Computed values

- Tl₄MgTe₃ (No. 140): r²SCAN+rVV10 net moment 0.00 μB/formula unit
- K3CrH6 (Fm-3m): r²SCAN+rVV10 (remark: another spin order may be lower) net moment 3.0 μB/formula unit
- silver antimonate (No. 12): r²SCANh net moment 0.00 μB/formula unit
- Ti₃Co₄Zn (No. 12): r2SCAN (remark: another spin order may be lower) net moment 2.01 μB/formula unit
- orthorhombic yttrium cobaltite: r²SCAN+U net moment 0.00 μB/formula unit
- MgVO3 (Pnma): r²SCAN+U net moment 0.00 μB/formula unit
- TmMgIn (No. 189): r2SCAN (remark: 4f moments left out) net moment 0.00 μB/formula unit
- Mn₆GeSn (No. 200): PBEsol (remark: another spin order may be lower) net moment 6.22 μB/formula unit